Calculated properties

compound; theory; energy referenced to the starting point [eV]
Si: silicon with 1 C and 4 O added, structure acd85e; PBEsol; -0.47
HfO2: polar orthorhombic HfO2 with 2 O, 1 Zr and 2 H added, and 1 Hf removed, in charge state +2, structure 608dba; DFT-r2SCAN; -0.24